vacancy-ordered layered perovskite cesium bismuth bromide, temperature: 300, bands: hse06, carriers: holes, doping: 19; AMSET (r2SCAN's bands fitted to HSE06's, with spin-orbit coupling); AMSET-calculated hole mobility μ_h at 300 K: 3 cm² V⁻¹ s⁻¹; hole drift mobility along the second-best axis at T = 300 K from AMSET: 2 cm² V⁻¹ s⁻¹; polar optical phonon (POP) fraction of intrinsic hole scattering at 300 K: 98 %; intrinsic hole–polar-phonon scattering rate at 300 K: 513.6 per ps; AMSET-calculated mobility at 300 K for a hole concentration of 10¹⁹ cm⁻³: 7 cm² V⁻¹ s⁻¹; p-type conductivity at p = 10¹⁹ cm⁻³ and 300 K (AMSET): 11 S/cm
Cs4CaMg3F12 (R-3m); HSE06 hybrid DFT; theoretical E_g^dir: 9.22 eV